Calculated properties

Dy2OS2 (Pnma), substitutional manganese impurity at the dysprosium site (MnDy), site 4c at 0.16 0.25 0.76 by r²SCAN with HSE06 band edges → zero phonon line (electron capture at charge 0) 1.89 eV
Fe2P (P-62m) by r2SCAN (remark: metallic, and in good metals electrons carry most of the heat) → bulk over shear modulus 1.93, longitudinal sound speed 7.28 km/s, transverse sound speed 4.03 km/s, mean sound speed 4.49 km/s, Debye temperature 602 K, minimum lattice thermal conductivity 1.7 W/(m K)
Ca4PdPt (P4/mmm) by r2SCAN → reflectance (450 nm) 44 %, reflectance (550 nm) 73 %, reflectance (633 nm) 68 %, reflectance (650 nm) 67 %
chalcopyrite-type ZnGeP2 by r²SCANh → theoretical least direct gap 2.08 eV, density 4.18 g/cm³, energy above competing phases -43 meV/atom; vs experiment: smallest direct gap = 2.37 eV (chalcopyrite, 298 K), density = 4.17 g/cm³ (chalcopyrite)
Ca3Pd5Ga2 (P4/mbm) by r2SCAN → permittivity at 633 nm (ε1) -10, permittivity at 633 nm (ε2) 11
La4Ti3O12 (R-3) by r2SCAN → elastic constant (C11) 306 GPa, elastic constant (C12) 119 GPa, elastic constant (C13) 98.2 GPa, elastic constant (C33) 249 GPa, elastic constant (C44) 65.3 GPa, elastic constant (C14) 19.0 GPa
YPtAu (I4mm) by r2SCAN → states at Fermi level with spin-orbit coupling 0.42 per eV per atom
C18H8O2S2 (P21/c) by r²SCAN+rVV10 → quadrupole coupling size (S) 23.2 MHz, highest NQR line (S) 11.6 MHz